Computed values

CaY (space group Pm-3m) / GGA-PBE / volume of the conventional unit cell (2 atoms): 71.52 Å³
CuInSSe (space group Pmm2) / GGA-PBEsol / volume of the conventional unit cell: 89.64 Å³ / number of formula units Z: 1
Sc6Ir5Zn (space group Immm) / r²SCAN / volume of the conventional unit cell (Z = 2): 403.2 Å³
Na2LiCrF6 (space group P2_1/c) / r²SCAN+U / volume of the conventional unit cell: 218.4 Å³ / number of atoms in the cell: 20 / volume per atom: 10.92 Å³